Q: What does r²SCAN give for Mn2PdAu5 [Pbam]?
A: The magnitude of the Pd quadrupole coupling constant is 54.0 MHz and the highest Pd NQR frequency is 16.2 MHz.

Q: What does r²SCAN give for K3LiCr2O8 [P-3m1]?
A: The magnitude of the Cr quadrupole coupling constant is 5.93 MHz and the highest Cr NQR frequency is 2.97 MHz.

Task: estimate the r2SCAN+U result for LiGd2MoO6 [C2/m].
Answer: magnitude of the Gd quadrupole coupling constant 434 MHz, highest Gd NQR frequency 224 MHz, principal EFG component V$_{zz}$ at the Mo site -4.62 ×10²¹ V/m², Mo-site field-gradient asymmetry parameter 0.80, magnitude of the Mo quadrupole coupling constant 2.46 MHz and highest Mo NQR frequency 0.672 MHz

Task: estimate the r2SCAN+rVV10 result for CsEuMgTe3 [Cmcm].
Answer: magnitude of the Eu quadrupole coupling constant 42.2 MHz, highest Eu NQR frequency 11.4 MHz, principal EFG component V$_{zz}$ at the Mg site -0.76 ×10²¹ V/m², Mg-site field-gradient asymmetry parameter 0.22, magnitude of the Mg quadrupole coupling constant 3.65 MHz and highest Mg NQR frequency 1.08 MHz

Task: estimate the r2SCAN+rVV10 result for Ba$_{2}$MgUS$_{6}$ [P2$_{1}$/c, #14].
Answer: magnitude of the Mg quadrupole coupling constant 0.452 MHz, highest Mg NQR frequency 0.129 MHz, principal EFG component V$_{zz}$ at the U site -1.93 ×10²¹ V/m² and U-site field-gradient asymmetry parameter 0.49

Task: estimate the r²SCAN result for BaZn$_{2}$Si$_{2}$ [I4/mmm, #139].
Answer: magnitude of the Zn quadrupole coupling constant 5.81 MHz, highest Zn NQR frequency 1.74 MHz, principal EFG component V$_{zz}$ at the Si site 1.98 ×10²¹ V/m² and Si-site field-gradient asymmetry parameter 0.00

Q: What does r²SCAN give for Sr$_{2}$MgAu$_{4}$Al$_{3}$ [P-4m2, #115]?
A: The magnitude of the Mg quadrupole coupling constant is 5.78 MHz and the highest Mg NQR frequency is 1.73 MHz.

Q: What does r2SCAN+U give for NaV(HPO$_{4}$)$_{2}$ [C2/c, #15]?
A: The magnitude of the V quadrupole coupling constant is 9.14 MHz, the highest V NQR frequency is 1.95 MHz, the principal EFG component V$_{zz}$ at the H site is 2.90 ×10²¹ V/m², the H-site field-gradient asymmetry parameter is 0.13, the magnitude of the H quadrupole coupling constant is 0.200 MHz and the highest H NQR frequency is 0.157 MHz.